First-principles data

When RbMgCrCl6 (P312) is calculated with r2SCAN+U+rVV10, the energy above hull is 27 meV/atom and the density is 2.50 g/cm³.
When Cu_Ni (site 2 of 2) in Ni₃V₂O₈ (nickel orthovanadate) (Cmce, No. 64) (sublattice concentration 1/6) is calculated with r²SCAN, the largest spin moment on one atom is 1.644 μB.
When the BeO(0001)B [P6₃mc]/MgO₂H₂(0001) [P3̄m1] interface, lattice match 2 is calculated with r2SCAN+rVV10, the work of separation is 1.70 J/m², the shortest distance across is 1.00 Å and the interface dipole is 3.31 eV.
When the (0001) surface plane of BaSrAg₂P₂ (P3̄m1, No. 164) (half a layer of Sr termination above AgP) is calculated with r2SCAN+rVV10 (remark: The ionisation energy lies outside the usual range, so it may be wrong), the surface energy is 1.12 J/m².
We ran r²SCAN on NbFeIrAl (F-43m) and found that its colour CIELAB (L*) is 76, its colour CIELAB (a*) is 1, its colour CIELAB (b*) is 0.00 and its colour CIELAB (C*) is 1.
When V_Sb in TmPtSb (F4̄3m, No. 216) (optimal growth conditions for forming the defect) is calculated with r2SCAN with HSE06 band edges, the formation energy with Fermi level at valence band top (charge +2) is 4.09 eV, the formation energy with Fermi level at valence band top (charge +1) is 3.10 eV, the formation energy with Fermi level at valence band top (charge 0) is 3.15 eV, the formation energy with Fermi level at valence band top (charge -1) is 3.50 eV and the formation energy with Fermi level at valence band top (charge -3) is 5.48 eV.
We ran r2SCAN+rVV10 on TiSn₂O₄ (Pbam, No. 55) (spin-restricted) and found that its density is 5.49 g/cm³ and its cohesive energy is 5.58 eV/atom.
When Na₃Fe₂Cl₈ (C2/m, No. 12) is calculated with r2SCAN+U+rVV10, the mean Bader basin volume (Na) is 9.1 Å³, the mean Bader basin volume (Fe) is 12.3 Å³ and the mean Bader basin volume (Cl) is 33.4 Å³.
We ran HSE06 on Mn₂VO₃(PO₄) (Cm, No. 8) and found that its calculated least direct gap is 2.59 eV.
We ran PET-MAD-S 1.6+D3(BJ) (machine-learned potential) on cinnabar-type cadmium(II) telluride and found that its lowest optical phonon at the zone centre (negative if imaginary) is 23.57 cm⁻¹.
When NbZnNO (P4/nmm, No. 129) is calculated with HSE06, the energy of formation is -0.61 eV per atom.
When BaAl₂ZrO₆ (R32, No. 155) (at the lattice parameters of BaAl₂TiO₆) is calculated with HSE06, the calculated band gap is 4.54 eV.
We ran r²SCAN on olivine lithium tetrabromozincate and found that its vibrational free energy (50 K) is 24 meV/atom, its vibrational free energy (100 K) is 18 meV/atom, its vibrational free energy (200 K) is -8 meV/atom, its vibrational free energy (298 K) is -45 meV/atom, its vibrational free energy (600 K) is -201 meV/atom and its vibrational free energy (1000 K) is -468 meV/atom.
We ran r²SCAN on LaAgZn₁₁ (C2/m, No. 12) and found that its shear modulus is 50.2 GPa, its Young's modulus is 127 GPa, its Poisson ratio is 0.26, its density is 7.67 g/cm³, its hydrostatic bulk modulus is 88.6 GPa and its universal anisotropy index is 0.25.
We ran WC on Li₂O (lithia) (P4₂/mnm, No. 136) (P42/mnm before relaxation) (remark: doubtful: it includes the strain energy of another functional's geometry) and found that its energy relative to the Fm-3m structure is 60.64 meV/atom.
We ran HSE06 on the (0001) surface plane of ZnMn₃O₇ (R3̄, No. 148) (Zn termination above 7 O, from the bulk band edges) and found that its surface electron affinity is 5.09 eV.
When the (100) surface plane of Mg₄ZrAg (P4/mmm, No. 123) (half a layer of Mg₂Ag termination above Mg₂Zr) is calculated with r²SCAN, the surface energy is 1.20 J/m².
When BaFeS₂O₈ (P3̄m1, No. 164) (+1.5% uniaxial deformation along [0001]) is calculated with r2SCAN+rVV10, the net moment is 0.33 μB per atom.
We ran r²SCAN on a Na_Zn-Cl_S pair in sphalerite (zinc(II) sulfide) and found that its lowest energy found relative to the nearest pair (charge 0, 4.47 Å apart) is 0.55 eV.
We ran MS-PBEl on Nb₄Mo₃Ni₂ (P3̄m1, No. 164) (at the lattice parameters of Nb₄Mo₃Ru₂) and found that its density of states within about 0.2 eV of the Fermi level is 1.177 states/eV per atom.
When Zr₂MnFe (P4/mmm, No. 123) is calculated with r²SCAN, the absorption of a small sphere in water (400 to 700 nm) is 15 μm²/μm³ and the absorption of a small sphere in water (700 to 1350 nm) is 7.1 μm²/μm³.
We ran r²SCAN on La₄MgPt (F4̄3m, No. 216) and found that its electrons per atom (filled shells, La 5d) is 2.3, its band centre from the Fermi level (filled shells, La 5d) is -1.36 eV, its electrons per atom (filled shells, La 4f) is 0.1, its band centre from the Fermi level (filled shells, La 4f) is -1.52 eV, its electrons per atom (filled shells, Pt 5d) is 8.8 and its band centre from the Fermi level (filled shells, Pt 5d) is -3.76 eV.
When SrCuInSe₃ (P2₁/m, No. 11) is calculated with r2SCAN+rVV10, the field gradient Vzz (Sr) is 1.78 ×10²¹ V/m², the field gradient's asymmetry (Sr) is 0.38, the quadrupole coupling size (Sr) is 13.1 MHz, the highest NQR line (Sr) is 2.16 MHz, the field gradient Vzz (Cu) is 1.27 ×10²¹ V/m² and the field gradient's asymmetry (Cu) is 0.94.
When Ge₃H (R3̄m, No. 166) is calculated with HSE06, the calculated least direct gap is 0.82 eV and the calculated band gap with spin-orbit coupling is 0.72 eV.
We ran r2SCAN+rVV10 on non-crystalline Ta₁₅.₇Si₈Ti₇.₁O₆₉.₃ (remark: a learned potential made the glass) and found that its density is 5.53 g/cm³.
When Os(0001) bonded to Mo₂C(110) (ζ-Fe2N structure) is calculated with r2SCAN+rVV10, the work of separation is 4.94 J/m², the work of adhesion (at most twice the metal's surface energy) is 4.94 J/m², the contact angle is 69 degrees and the spacing is 1.83 Å.
We ran r²SCAN on MgRuPtGa (F4̄3m, No. 216) and found that its plasma frequency is 6.00 eV, its rms Fermi velocity is 8.18 ×10⁵ m/s and its resistivity times mean free path is 11.2 ×10⁻¹⁶ Ω m².
We ran r2SCAN+U shifted to the HSE06 gap on RbMnCrF₆ (P312, No. 149) and found that its onset of direct absorption at 1 per μm is 5.07 eV, its calculated onset above band gap is 0.03 eV, its onset of direct absorption at 10 per μm is 5.20 eV, its direct absorption at 589 nm is 0.00 per μm and its efficiency of an ideal solar cell 0.5 μm thick by direct absorption is 0.0 %.
We ran r2SCAN+rVV10 on Ta(110) bonded to LaOCl(001) (matlockite structure) and found that its spacing is 2.01 Å.
When CsRb₂TeF (P4/mmm, No. 123) is calculated with r2SCAN+rVV10, the field gradient Vzz (Cs) is -5.91 ×10²¹ V/m², the field gradient's asymmetry (Cs) is 0.00, the quadrupole coupling size (Cs) is 0.490 MHz, the highest NQR line (Cs) is 0.105 MHz, the field gradient Vzz (Rb) is -4.11 ×10²¹ V/m² and the field gradient's asymmetry (Rb) is 0.04.
We ran r2SCAN+rVV10 on non-crystalline SnGeAsTe (atomic ratio Sn:Ge:As:Te = 5:26:19:50) (remark: a learned potential made the glass; this method failed its lab check; its conductivities tend to be low) and found that its Allen-Feldman thermal conductivity (600 K) is 0.138 W/(m K).
We ran r2SCAN+rVV10 shifted to the HSE06 gap on Rb₃CeY₂Te₆ (C2/m, No. 12) and found that its refractive index at 589 nm (perpendicular to the ab plane) is 2.26, its refractive index at 589 nm (along b) is 2.41 and its refractive index at 589 nm (along a) is 2.41.